Simulation summary

| crystal | space group | functional | result |
|---|---|---|---|
| C1 Hf2 O1 | I41/amd, #141 | TM | cell volume V (16 atoms) 191.3 Å³ |
| Fe4 Ir1 | I4/m, #87 | PET-OMat-S (machine-learned potential) | cell volume (Z = 2) 123.6 Å³ |
| Co1 F4 Li1 | P21, #4 | DFT (r2SCAN) | unit cell volume (12 atoms) 126.5 Å³ |
| Cu1 Ga2 Sr1 Zn1 | I-4m2, #119 | hybrid DFT (HSE06) | cell volume (Z = 2) 201.4 Å³ |
| Al2 Mo1 Rh3 | P4/mmm, #123 | DFT (PBEsol) | volume of the unit cell (6 atoms) 80.96 Å³; volume per atom 13.49 Å³ |
| Al2 Cu1 Se4 | I-42m, #121 | PET-OMat-S (machine-learned potential) | conventional cell volume (14 atoms) 334.8 Å³ |
| ordered Zr0.5Hf0.5H2 | C2/m, #12 | DFT (PBE) | unit cell volume (12 atoms) 107.3 Å³ |
| dinickel germanide | P63/mmc, #194 | DFT (PBEsol) | unit cell volume 68.59 Å³; number of atoms in the cell 6 |
| Bi1 Ca2 Mg1 Sb1 | Cmc21, #36 | PET-OMAD-S+D3(BJ) (machine-learned potential) | unit cell volume 552.3 Å³; number of atoms in the cell 20; volume per atom 27.61 Å³ |
| ordered K0.2Na0.8Cl | R-3m, #166 | r2SCAN+SOC | conventional cell volume (hexagonal axes, 30 atoms) 710.8 Å³ |
| Al2 N1 P1 | P4/mmm, #123 | PET-OMat-S (machine-learned potential) | conventional cell volume 50.53 Å³; number of atoms in the cell 4 |
| gallium antimonide | I4/mmm, #139 | DFT (r2SCAN) | unit cell volume (8 atoms) 189.5 Å³; volume per atom 23.69 Å³ |